First-principles data

DFT-r2SCAN predicts that Y5Ru3Ga2 [I2_13, cubic] has a single-crystal elastic constant C11 of 137 GPa, a single-crystal elastic constant C12 of 64.6 GPa and a single-crystal elastic constant C44 of 37.2 GPa. r2SCAN+rVV10 predicts that C24H26N4Ni2O16 [P-1, triclinic] has a single-crystal elastic constant C24 of 2.2 GPa, a single-crystal elastic constant C25 of 2.9 GPa, a single-crystal elastic constant C26 of -2.7 GPa, a single-crystal elastic constant C34 of -1.2 GPa, a single-crystal elastic constant C35 of 4.7 GPa and a single-crystal elastic constant C36 of -2.3 GPa. DFT-r2SCAN predicts that Sc4Rh [I4/m, tetragonal] has a single-crystal elastic constant C16 of 21.3 GPa. DFT-r2SCAN predicts that YCuS2 [P2_12_12_1, orthorhombic] has a single-crystal elastic constant C44 of 40.7 GPa, a single-crystal elastic constant C55 of 45.3 GPa and a single-crystal elastic constant C66 of 45.0 GPa. DFT-r2SCAN predicts that Cu2ZrF8 [I222, orthorhombic] has a single-crystal elastic constant C11 of 22.3 GPa, a single-crystal elastic constant C12 of 19.4 GPa, a single-crystal elastic constant C13 of 45.6 GPa, a single-crystal elastic constant C22 of 75.1 GPa, a single-crystal elastic constant C23 of 52.2 GPa and a single-crystal elastic constant C33 of 199 GPa. r2SCAN+U predicts that Pb2Ni(PO4)2 [P2_1/c, monoclinic] has a single-crystal elastic constant C44 of 37.0 GPa, a single-crystal elastic constant C55 of 28.1 GPa, a single-crystal elastic constant C66 of 34.1 GPa, a single-crystal elastic constant C15 of 9.1 GPa, a single-crystal elastic constant C25 of 9.4 GPa and a single-crystal elastic constant C35 of -0.1 GPa. DFT-r2SCAN gives NbRhPtCu [I-4m2, tetragonal] a single-crystal elastic constant C11 of 310 GPa, a single-crystal elastic constant C12 of 206 GPa, a single-crystal elastic constant C13 of 203 GPa, a single-crystal elastic constant C33 of 354 GPa, a single-crystal elastic constant C44 of 116 GPa and a single-crystal elastic constant C66 of 160 GPa. r2SCAN+U gives CsFeBP3O11 [Pnma, orthorhombic] a single-crystal elastic constant C11 of 178 GPa, a single-crystal elastic constant C12 of 49.7 GPa, a single-crystal elastic constant C13 of 70.3 GPa, a single-crystal elastic constant C22 of 191 GPa, a single-crystal elastic constant C23 of 46.5 GPa and a single-crystal elastic constant C33 of 125 GPa. r2SCAN+rVV10 gives Sr5Sb3 [P63/mcm] a single-crystal elastic constant C11 of 84.9 GPa, a single-crystal elastic constant C12 of 21.7 GPa, a single-crystal elastic constant C13 of 16.3 GPa, a single-crystal elastic constant C33 of 44.8 GPa and a single-crystal elastic constant C44 of 17.6 GPa. r2SCAN+rVV10 gives CsKAuSb [P21/m] a single-crystal elastic constant C46 of 1.5 GPa. DFT-r2SCAN predicts that TaNbMn4 [F-43m] has a single-crystal elastic constant C11 of 232 GPa, a single-crystal elastic constant C12 of 48.6 GPa and a single-crystal elastic constant C44 of 96.2 GPa. DFT-r2SCAN predicts that La4Ga2Si5 [P2/m, monoclinic] has a single-crystal elastic constant C46 of 2.2 GPa. r2SCAN+rVV10 predicts that NaP15 [P-1] has a single-crystal elastic constant C45 of -2.8 GPa, a single-crystal elastic constant C46 of -3.0 GPa and a single-crystal elastic constant C56 of -3.4 GPa. DFT-r2SCAN predicts that TaV5Ir2 [P-4m2, tetragonal] has a single-crystal elastic constant C11 of 492 GPa, a single-crystal elastic constant C12 of 140 GPa, a single-crystal elastic constant C13 of 138 GPa, a single-crystal elastic constant C33 of 474 GPa, a single-crystal elastic constant C44 of 108 GPa and a single-crystal elastic constant C66 of 110 GPa. DFT-r2SCAN predicts that BaNi3 [P6_3/mmc, hexagonal] has a single-crystal elastic constant C11 of 202 GPa, a single-crystal elastic constant C12 of 64.7 GPa, a single-crystal elastic constant C13 of 22.0 GPa, a single-crystal elastic constant C33 of 132 GPa and a single-crystal elastic constant C44 of 9.2 GPa. DFT-r2SCAN predicts that LaNiGe3 [I4mm, tetragonal] has a single-crystal elastic constant C11 of 162 GPa, a single-crystal elastic constant C12 of 74.5 GPa, a single-crystal elastic constant C13 of 62.3 GPa, a single-crystal elastic constant C33 of 167 GPa, a single-crystal elastic constant C44 of 54.3 GPa and a single-crystal elastic constant C66 of 55.9 GPa. DFT-r2SCAN predicts that Ag5Sb [C2/m] has a single-crystal elastic constant C46 of -12.6 GPa. DFT-r2SCAN predicts that alpha-BiB3O6 [C2, monoclinic] has a single-crystal elastic constant C46 of -7.7 GPa. DFT-r2SCAN gives α-BeSO4 a single-crystal elastic constant C11 of 88.6 GPa, a single-crystal elastic constant C12 of -22.0 GPa, a single-crystal elastic constant C13 of 29.6 GPa, a single-crystal elastic constant C33 of 103 GPa, a single-crystal elastic constant C44 of 38.9 GPa and a single-crystal elastic constant C66 of 34.9 GPa. r2SCAN+rVV10 predicts that C15H11ClO2 [P-1] has a single-crystal elastic constant C11 of 23.4 GPa, a single-crystal elastic constant C12 of 7.8 GPa, a single-crystal elastic constant C13 of 8.2 GPa, a single-crystal elastic constant C22 of 17.3 GPa, a single-crystal elastic constant C23 of 8.4 GPa and a single-crystal elastic constant C33 of 60.0 GPa. DFT-r2SCAN predicts that Na2Mg2P3O9N [P2_13, cubic] has a single-crystal elastic constant C11 of 103 GPa, a single-crystal elastic constant C12 of 59.9 GPa and a single-crystal elastic constant C44 of 56.8 GPa. r2SCAN+U gives Cu2NiO4 [C2/m, monoclinic] (remark: elastically unstable) a single-crystal elastic constant C46 of -14.5 GPa. r2SCAN+U gives SrCo(PO4)2 [C2/m, monoclinic] a single-crystal elastic constant C44 of 54.1 GPa, a single-crystal elastic constant C55 of 54.3 GPa, a single-crystal elastic constant C66 of 63.5 GPa, a single-crystal elastic constant C15 of -21.0 GPa, a single-crystal elastic constant C25 of -19.5 GPa and a single-crystal elastic constant C35 of -16.6 GPa. DFT-r2SCAN predicts that Ta3ZnN [Cmcm, orthorhombic] has a single-crystal elastic constant C11 of 339 GPa, a single-crystal elastic constant C12 of 224 GPa, a single-crystal elastic constant C13 of 203 GPa, a single-crystal elastic constant C22 of 330 GPa, a single-crystal elastic constant C23 of 151 GPa and a single-crystal elastic constant C33 of 383 GPa. DFT-r2SCAN gives SrYF5 [C2/c, monoclinic] a single-crystal elastic constant C46 of 14.6 GPa. DFT-r2SCAN predicts that PdCu5 [C2/m] has a single-crystal elastic constant C44 of 88.5 GPa, a single-crystal elastic constant C55 of 47.8 GPa, a single-crystal elastic constant C66 of 83.0 GPa, a single-crystal elastic constant C15 of 26.0 GPa, a single-crystal elastic constant C25 of -0.6 GPa and a single-crystal elastic constant C35 of -25.6 GPa. DFT-r2SCAN gives Ti3Ni2Si3 [Cmcm] a single-crystal elastic constant C11 of 279 GPa, a single-crystal elastic constant C12 of 156 GPa, a single-crystal elastic constant C13 of 96.0 GPa, a single-crystal elastic constant C22 of 241 GPa, a single-crystal elastic constant C23 of 120 GPa and a single-crystal elastic constant C33 of 321 GPa. DFT-r2SCAN gives BaRh2In2 [C2/m, monoclinic] a single-crystal elastic constant C11 of 72.3 GPa, a single-crystal elastic constant C12 of 38.8 GPa, a single-crystal elastic constant C13 of 38.6 GPa, a single-crystal elastic constant C22 of 116 GPa, a single-crystal elastic constant C23 of 64.9 GPa and a single-crystal elastic constant C33 of 102 GPa. DFT-r2SCAN gives Co4Ir5 [I4/mmm, tetragonal] a single-crystal elastic constant C11 of 452 GPa, a single-crystal elastic constant C12 of 131 GPa, a single-crystal elastic constant C13 of 196 GPa, a single-crystal elastic constant C33 of 410 GPa, a single-crystal elastic constant C44 of 178 GPa and a single-crystal elastic constant C66 of 93.6 GPa. DFT-r2SCAN predicts that Ca2FeSi2 [C2/m, monoclinic] has a single-crystal elastic constant C11 of 88.6 GPa, a single-crystal elastic constant C12 of 40.2 GPa, a single-crystal elastic constant C13 of 30.9 GPa, a single-crystal elastic constant C22 of 132 GPa, a single-crystal elastic constant C23 of 27.5 GPa and a single-crystal elastic constant C33 of 139 GPa. DFT-r2SCAN predicts that Ba6IrCu [R-3, rhombohedral] has a single-crystal elastic constant C11 of 21.4 GPa, a single-crystal elastic constant C12 of 6.5 GPa, a single-crystal elastic constant C13 of 6.5 GPa, a single-crystal elastic constant C33 of 27.6 GPa, a single-crystal elastic constant C44 of 5.7 GPa and a single-crystal elastic constant C14 of -1.7 GPa. DFT-r2SCAN gives Co2Ni2Rh [C2/m, monoclinic] a single-crystal elastic constant C44 of 144 GPa, a single-crystal elastic constant C55 of 87.0 GPa, a single-crystal elastic constant C66 of 132 GPa, a single-crystal elastic constant C15 of 44.4 GPa, a single-crystal elastic constant C25 of 7.9 GPa and a single-crystal elastic constant C35 of -52.8 GPa.